At the vdW-DF3-opt1 level, Zr4TaGe3 [I4/mcm, No. 140] shows a cell volume (Z = 4) of 591.1 Å³ and a volume per atom of 18.47 Å³. At the MACE-MPA-0 (machine-learned potential) level, La4Zr3O12 [R-3, No. 148] shows a unit cell volume (hexagonal axes) of 804.1 Å³, a number of atoms in the cell of 57 and a volume per atom of 14.11 Å³. At the PBE+D3(BJ) level, LaTe3 [Cmcm, No. 63] shows a unit-cell volume of 498.0 Å³ and a number of formula units Z of 4. According to PET-MAD-S 1.6 (machine-learned potential), Sc8S [P-62m, No. 189] has a cell volume of 203.0 Å³ and a number of atoms in the cell of 9. According to r2SCAN, spinel CdAl2S4 [Fd-3m, No. 227] has a unit-cell volume (56 atoms) of 1093 Å³. According to PBEsol, InN [P63/mmc, No. 194] has a conventional cell volume (4 atoms) of 51.66 Å³ and a volume per atom of 12.92 Å³. According to r2SCAN, NiCu3Zn2 [C2/m, No. 12] has a cell volume V (24 atoms) of 284.2 Å³ and a volume per atom of 11.84 Å³. According to PBE, ordered AlP0.375As0.25Sb0.375 [P3m1, No. 156] has a cell volume V (16 atoms) of 397.2 Å³. According to rVV10, TiMoS2SeTe [Pm, No. 6] has a volume of the conventional unit cell of 130.4 Å³ and a number of atoms in the cell of 6. At the r2SCAN+rVV10 level, rock-salt LaS shows a cell volume of 201.8 Å³ and a number of formula units Z of 4. According to r2SCAN, Ti3Ir2NiAl3 [P-62m] has a volume of the unit cell (Z = 1) of 132.3 Å³. According to LDA, fcc Zr has a unit cell volume of 86.27 Å³ and a number of atoms in the cell of 4. According to SG4, Ba2Pb4HfO8 [I4/mmm, No. 139] has a volume of the conventional unit cell of 555.3 Å³ and a number of atoms in the cell of 30. At the r2SCAN level, Y2Pt5P2 [P4/mmm, No. 123] shows a unit cell volume (9 atoms) of 152.5 Å³. At the r2SCAN level, LaThSbSiO4 [Pbcm, No. 57] shows a unit cell volume (Z = 4) of 532.2 Å³ and a volume per atom of 16.63 Å³. At the r2SCAN level, SrZrF6 [R-3m, No. 166] shows a cell volume V (hexagonal axes, Z = 3) of 340.1 Å³ and a volume per atom of 14.17 Å³. According to PET-MAD-S 1.6 (machine-learned potential), Sr2Ca2Mg2P2BiSb [Cm, No. 8] has a unit cell volume of 578.0 Å³ and a number of formula units Z of 2. At the r2SCAN+U level, Pt2CrTiO6 [Cmmm, No. 65] shows a volume of the conventional unit cell (Z = 4) of 448.4 Å³. According to vdW-DF-cx, Tl [Im-3m] has a volume of the unit cell of 57.25 Å³ and a number of atoms in the cell of 2. According to r2SCAN, Cs3TaS2Po2 [Fmm2, No. 42] has a volume of the unit cell of 1468 Å³ and a number of atoms in the cell of 32. At the r2SCAN level, BaTi2O5 [Pnma, No. 62] shows a unit cell volume (Z = 4) of 451.2 Å³ and a volume per atom of 14.10 Å³. At the SevenNet-0 (machine-learned potential) level, MgAu4Sn [F-43m, No. 216] shows a volume of the conventional unit cell of 493.4 Å³ and a number of atoms in the cell of 24. According to r2SCAN, SnO2 [C2/m, No. 12] has a conventional cell volume of 229.8 Å³ and a number of formula units Z of 6. At the r2SCAN level, Ti6Ge2As [P-62m, No. 189] shows a unit cell volume of 145.2 Å³ and a number of atoms in the cell of 9. At the MACE-MPA-0 (machine-learned potential) level, Sc3AuO6 [P-1, No. 2] shows a volume of the unit cell of 118.8 Å³ and a number of formula units Z of 1. At the PBE level, Na2BeCl4 [Cmcm, No. 63] shows a conventional cell volume (28 atoms) of 675.6 Å³. At the PET-MAD-S 1.6 (machine-learned potential) level, K4ClBr3 [Cmmm, No. 65] shows a unit-cell volume of 486.5 Å³ and a number of formula units Z of 2. At the PBEsol level, Zn5S3Te2 [R3m] shows a cell volume (hexagonal axes) of 675.9 Å³ and a number of formula units Z of 3. According to PET-OMat-S (machine-learned potential), AuCuNiSn [Pmn21, No. 31] has a unit-cell volume (8 atoms) of 123.3 Å³ and a volume per atom of 15.41 Å³. According to r2SCAN, MgCrN2 [P63/mmc, No. 194] has a cell volume V of 69.36 Å³ and a number of atoms in the cell of 8. According to BEEF-vdW, La3YLu2Se3S3 [Cm, No. 8] has a volume of the conventional unit cell of 586.9 Å³ and a number of atoms in the cell of 24. At the SOGGA11 level, MgLaSn [Fmmm, No. 69] shows a volume of the unit cell of 718.8 Å³ and a number of atoms in the cell of 24.